According to r2SCAN, Nb3Rh2In3 [P-62m] has a L* of 79, a CIELAB a* of 2, a CIE 1976 b* coordinate of 3 and a C* of 4.
According to r2SCAN, tetragonal IrPdIn2 [P4/mmm, #123] has a shear modulus G of 59 GPa and a Young's modulus of 158 GPa.
At the r2SCAN level, tetragonal V3Cr2Co [P4/mmm, #123] shows a log-log slope of magnetic moment versus volume of 4.49 and a bulk modulus of 163 GPa.
At the r2SCAN+rVV10 level, rhombohedral Ag7SnTe6 [R3, #146] shows a density of states at the Fermi level with spin-orbit coupling of 0.40 per eV per atom.
At the r2SCAN level, orthorhombic SrMgH4 [Cmc2_1, #36] shows a band gap pressure coefficient of -54.2 meV/GPa, a calculated band-gap deformation potential dE_g/d ln V of 2.12 eV, a calculated change in the smallest direct energy gap per unit volumetric strain of 2.00 eV and a bulk modulus of 39.1 GPa.
At the AM05 level, ordered Hf0.5Zr0.5O2 [P-4m2, #115] (+2.4% biaxial strain in the (001) plane, other dimensions held) shows a calculated band gap E_g of 3.82 eV.
At the HSE06+SOC level, electron carriers in tetragonal NbP (niobium phosphide) [I4_1md, #109] shows a (PF/τ)_max (300 K) of 22 ×10¹⁰ W/(m K² s), a (PF/τ)_max (600 K) of 61 ×10¹⁰ W/(m K² s) and a (PF/τ)_max (900 K) of 85 ×10¹⁰ W/(m K² s).
According to r2SCAN, hexagonal La3AlTiS7 [P6_3, #173] has a formation energy per atom of -2.14 eV/atom.
According to PBEsol, the (100) surface of LaNiSiN [P4/nmm] (5.7 Å film) has a work function of 3.13 eV.
According to derived from r2SCAN and from the RPA on the volume (on r2SCAN's orbitals), rhombohedral CsICl2 (caesium dichloroiodide) [R-3m, #166] has a RPA-induced shrinkage of 5.3 %.
At the r2SCAN with HSE06 band edges level, H at an interstitial site (H_{i}) in orthorhombic Sr3WN4 [Pmn2_1, #31] (in the growth that favours it most) shows an energy of defect formation with the Fermi level at the gap centre of 0.85 eV.
According to HSE06+D3, Sb2O(SeO3)2 [Imm2] has a net magnetic moment μ of 0.00 μB/atom.
At the PBEsol level, orthorhombic Ti2PtSi2 [Immm, #71] (remark: without LO-TO splitting) shows an ω_max(Γ) of 528 cm-1.
At the r2SCAN level, the Ir 4f core level of Cr3Ir [Pm-3n] (reference: iridium, in space group 225) shows a binding energy E_B (E_F = 0) of 60.16 eV, a core-level shift of -0.64 eV, an initial-state shift of -0.79 eV and a final-state contribution to the CLS of 0.15 eV.
At the r2SCAN level, rhombohedral Mn2Pd4GaSb [R-3m, #166] shows a shear modulus G of 23.3 GPa, a Young's modulus of 66.0 GPa, a Poisson ratio of 0.42, a theoretical density of 9.63 g cm⁻³, a bulk modulus of 136 GPa and a universal anisotropy of 25.
According to r2SCAN+rVV10, tetragonal KBaCu2Sb2 [P4mm, #99] has a shear modulus G of 17 GPa and a Young's modulus of 45 GPa.
At the r2SCAN+DMFT at 300 K with a fixed double counting level, trigonal Mg7Sc5Ti6S24 [P-3m1, #164] (double counting: fixed, bands: r2scan, kelvin: 300) shows a magnetic-ion contribution to the states at the poorer edge of the DMFT gap (0 if there is no gap or a wide band sets it) of 0.00 %.
At the r2SCAN+rVV10 and r2SCAN level, hexagonal ordered Sr0.5Ca0.5As [P-62m, #189] shows a mean LO phonon frequency ω_LO of 26 meV.
According to SevenNet-0 (machine-learned potential), hexagonal Sc2HfO [P6_3/mmc, #194] (remark: doubtful: it relaxed to a cell whose proportions differ from the given one's by over 8%) has an atomic volume of 18.0 Å³ per atom.
At the r2SCAN with HSE06 band edges level, Cl at the O position (ClO) in orthorhombic Mg2(BO3)F [Pnma, #62] (site 4c at 0.03 0.25 0.86) shows an emission FWHM at 300 K for hole capture in charge state -1 of 1.13 eV.
According to r2SCAN, MnNi7Sb2As2 [I4/mmm] has a Mn magnetic moment of 3.61 μ_B and an As magnetic moment of -0.03 μ_B.
According to r2SCAN, LiCuZrSe3 [P21/m] has an electron DOS effective mass of 0.79 m_e, a CB effective density of states at 300 K of 1.8e+19 cm^-3, an E_CB2 − E_CB1 of 0.25 eV, a hole effective mass m_h* of 0.87 m_e, a density-of-states mass m_d* for holes of 2.1 m_e and a valence-band effective DOS at 300 K of 7.9e+19 cm^-3.
At the r2SCAN+D3(BJ)+SOC level, tetragonal ordered ZnSe0.2Te0.8 [I-4m2, #119] shows a calculated direct gap E_g,dir of 1.383 eV.
At the HSE06 level, vanadium at the Mo position in rhombohedral CrMoF6 [R-3, #148] (1 in 4) shows a calculated largest energy gap near the Fermi level of 2.433 eV, a calculated HOMO-LUMO gap of 2.433 eV, a net spin magnetization integrated over the cell of 23 μ_B and a maximum spin magnetic moment on a single atom of 2.618 μ_B.
At the r2SCAN+U level, W7O18(PO4)2 [P321] shows a theoretical density of 5.53 g cm⁻³ and an energy relative to competing phases of 54 meV/atom.
At the r2SCAN level, tetragonal Zr2Pd9Au [P4/mmm, #123] shows an electronic DOS at the Fermi energy of 0.29 per eV per atom.
At the r2SCAN+SOC level, Y4MgSe7 [Cm] shows a valence-band spin-splitting energy of 0.00 meV, a valence-band spin-splitting constant of 0.05 eV Å and a CB spin splitting of 0.00 meV.
According to r2SCAN, BeSiP2 [I-42d] has a V_zz(Be) of 0.00 ×10²¹ V/m², a V_zz(Si) of 0.078 ×10²¹ V/m², an electric field gradient asymmetry η at the silicon nucleus of 0.00, a V_zz(P) of -6.57 ×10²¹ V/m² and an electric field gradient asymmetry η at the phosphorus nucleus of 0.79.
According to rigid-ion Morse (force field), orthorhombic MgSc2O4 [Cmcm, #63] (remark: without LO-TO splitting) has an ω_max(Γ) of 757 cm-1.
According to r2SCAN+rVV10, orthorhombic BaLaAuTeSe2 [Cmcm, #63] has a band gap pressure coefficient of 18.1 meV/GPa, a calculated band-gap deformation potential dE_g/d ln V of -0.69 eV, a calculated change in the smallest direct energy gap per unit volumetric strain of -1.07 eV and a bulk modulus of 38.1 GPa.
According to r2SCAN+rVV10, monoclinic In2SnBi2 [C2/m, #12] has an optical absorption per unit volume of a small spherical particle in water between 400 and 700 nm of 9.7 μm²/μm³ and an optical absorption per unit volume of a small spherical particle in water between 700 and 1350 nm of 2.0 μm²/μm³.
At the r2SCAN level, monoclinic Cu3ZrO4 [C2/c, #15] shows a theoretical density of 5.68 g cm⁻³, an energy relative to competing phases of 123 meV/atom and a cohesive energy per atom of 5.26 eV/atom.